Computed values

crystal	symmetry	method	result
tetragonal Sn2CSi	P-4m2	DFT (PBEsol)	conventional cell volume 84.07 Å³; number of formula units Z 1
monoclinic Cd7S5Se2	C2/m	DFT (PBEsol)	cell volume (28 atoms) 571.7 Å³
TaWCO	P3m1	DFT (PBE)	cell volume V 51.52 Å³; number of atoms in the cell 4; volume per atom 12.88 Å³
tetragonal ordered W0.5Mo0.5S3	P4/mmm	DFT (PBE)	unit cell volume (8 atoms) 205.4 Å³